DFT results

## GaAsTe (space group Pmc21)
rev-vdW-DF2 results
net spin moment: 0.0 μB/atom

## tetragonal Be$_4$UN$_4$ (space group I4/m)
r2SCAN results
net spin moment: 0.0 μB/atom